Calculated properties

Crystal	Symmetry	Method	Total magnetic moment per formula unit [μB]
N$_2$ScTa	R$\bar{3}$m, No. 166	DFT (r2SCAN)	0.00
CoKO$_2$	P4/nmm, No. 129	r2SCAN+U	0.00
CoIr$_3$	I4/mmm, No. 139	hybrid DFT (HSE06)	2.71
LiCaN	Pnma	r2SCANh	0.00